DFT results

PBE run on cubic perovskite SRO finished: total magnetic moment per formula unit = 1.80 μB
r²SCAN+U run on Fe4Ta2O9 in Cc finished: total magnetic moment per formula unit = 0.00 μB
r2SCAN run on orthorhombic YIrSn in #62 finished: total magnetic moment per formula unit = 0.00 μB
r²SCAN+U run on orthorhombic CsCuO2 in #63 finished: total magnetic moment per formula unit = 0.00 μB
r²SCAN+rVV10 run on tetragonal LiYO2 in I41/amd finished: total magnetic moment per formula unit = 0.00 μB
r2SCAN run on rhombohedral CuHf2N3 in #166 finished: total magnetic moment per formula unit = 0.00 μB
r²SCAN+rVV10 run on Zr2Ga5Te2 in I4/mmm finished: total magnetic moment per formula unit = 0.00 μB
r2SCAN run on triclinic Cu2RuO6 in #2 finished: total magnetic moment per formula unit = 0.00 μB
r2SCAN run on trigonal SrCuScF6 in #150 finished: total magnetic moment per formula unit = 0.00 μB
r2SCAN run on orthorhombic KBaFe3CoAs4 in #37 finished: total magnetic moment per formula unit = 0.00 μB
r2SCAN run on monoclinic SrCa2Al2N4 in #5 finished: total magnetic moment per formula unit = 0.00 μB
r2SCAN run on cubic LuHf7Os8 in #221 finished: total magnetic moment per formula unit = 0.00 μB